Formula, Symmetry, System, Theory, Remark, Result
MgSnO2F2, Pmma, element: Sn, "PBEsol, harmonic", -, "PBEsol first phonon gap edge ratio (upper/lower, 1 if gapless) 1; PBEsol zero-point energy 62.4 meV atom⁻¹; phonon entropy at 298 K calculated with the PBEsol functional 117.6 J/(mol K); mean vibration frequency ⟨ω⟩ of tin atoms with the PBEsol functional 209 1/cm; Sn-sublattice mean force constant with the PBEsol functional 420 N/m; 1D u_rms (Sn, 0 K, PBEsol) 0.0303 Å"
YbMgGe, Pnma, -, r2SCAN, -, hull distance 10 meV atom⁻¹; cohesive energy per atom 3.20 eV per atom; density of states at the Fermi energy 0.69 per eV per atom; unenhanced Sommerfeld coefficient γ 4.89 mJ/(mol K²); crystallographic density Dx 6.70 g/cm^3; formation energy with SOC -0.665 eV per atom
rhombohedral Ir3Nb, R-3m, -, PBEsol, -, direction-averaged CLTE at 300 K 6.030 ppm/K; mean Gruneisen parameter ⟨γ⟩ (300 K) 2.320; Cp (300 K) 97.12 J/(mol K); 298.15 K entropy 132.56 J/(mol K)
a-Ge23Te38Se39 (at.%), -, -, r2SCAN+rVV10, a learned potential made the glass, phonon entropy Sph (T = 300 K) 5.33 k_B per atom; zero-point energy 24.0 meV atom⁻¹